zirconium silicate (ZrSiO$_{4}$) in Cmmm, orthorhombic by PBEsol+U -> volume of the unit cell 123.3 Å³, number of formula units Z 2
HfO$_{4}$W in P-42$_{1}$m, tetragonal by PET-OMat-S (machine-learned potential) (remark: doubtful: it relaxed to a cell whose proportions differ from the given one's by over 8%) -> unit cell volume 150.8 Å³, number of formula units Z 2
Bi$_{3}$SbTe$_{6}$ in Pm, monoclinic by r2SCAN+D4 -> unit cell volume 347.9 Å³, number of atoms in the cell 10
AlCNbTi in R3m, rhombohedral by MS2 -> cell volume (hexagonal axes, 12 atoms) 170.5 Å³, volume per atom 14.21 Å³
Co$_{4}$Mn in I4/m, tetragonal by GGA-PBEsol (remark: doubtful) -> volume of the unit cell (Z = 2) 102.8 Å³
N$_{4}$RbTaW in Pc, monoclinic by r2SCAN meta-GGA -> volume of the unit cell (14 atoms) 309.1 Å³
ordered W$_{0.5}$Mo$_{0.5}$O$_{3}$ in Amm2, orthorhombic by GGA-PBE -> unit-cell volume (16 atoms) 231.8 Å³
Li3Ca2USe6 in C2/m by r2SCAN meta-GGA -> volume of the unit cell 567.1 Å³, number of formula units Z 2
Sc3RuCoAl2Ga2 in Pm by optPBE-vdW -> cell volume V 151.7 Å³, number of formula units Z 1
Au$_{2}$CaSiTe$_{4}$ in I-42m, tetragonal by GGA-PBEsol -> unit cell volume (Z = 2) 503.6 Å³, volume per atom 31.48 Å³
Al$_{2}$B$_{28}$Mg in Cm, monoclinic by r2SCAN meta-GGA -> unit cell volume (62 atoms) 483.6 Å³
Nb$_{5}$PdRu$_{6}$ in Immm, orthorhombic by PET-OMAD-S (machine-learned potential) -> cell volume 365.8 Å³, number of formula units Z 2
AlAs$_{2}$O$_{6}$V in R3, rhombohedral by r2SCAN+rVV10 -> volume of the unit cell (hexagonal axes, Z = 3) 384.3 Å³
HgMgS$_{2}$ in Cm, monoclinic by N12 -> unit-cell volume 378.4 Å³, number of formula units Z 4
TaMoN2 in P-6m2 by PET-OMat-S (machine-learned potential) -> unit-cell volume 42.24 Å³, number of formula units Z 1, volume per atom 10.56 Å³
Fe12Si3Ge in Pm-3m by MS2 (remark: doubtful: the cells may be in different spin or electronic states, so their differences needn't come from the stated change) -> conventional cell volume 171.0 Å³, number of atoms in the cell 16
fluorite-type lead dioxide by PET-OMAD-S (machine-learned potential) -> unit cell volume (12 atoms) 152.3 Å³, volume per atom 12.69 Å³
ScNbO4 in Cmmm by GGA-PBEsol -> unit cell volume 140.6 Å³, number of formula units Z 2
AsBInSb in R3m, rhombohedral by GGA-PBE -> unit cell volume (hexagonal axes) 285.3 Å³, number of atoms in the cell 12, volume per atom 23.78 Å³
BCoNSc in P4/nmm, tetragonal by PET-OMat-S (machine-learned potential) -> unit-cell volume 80.69 Å³, number of formula units Z 2
Ir$_{2}$Li$_{3}$Mg$_{2}$Zn in C222, orthorhombic by r2SCAN meta-GGA -> unit-cell volume 227.9 Å³, number of formula units Z 2
Ge$_{6}$Pb$_{3}$Sn$_{7}$ in Pm, monoclinic by SevenNet-l3i5 (machine-learned potential) -> unit cell volume 521.2 Å³, number of atoms in the cell 16, volume per atom 32.58 Å³
trigonal barium disilicide by GGA-PBEsol -> unit cell volume (Z = 1) 73.88 Å³
half-Heusler PtSnTh by r2SCAN+rVV10 -> volume of the unit cell (Z = 4) 310.6 Å³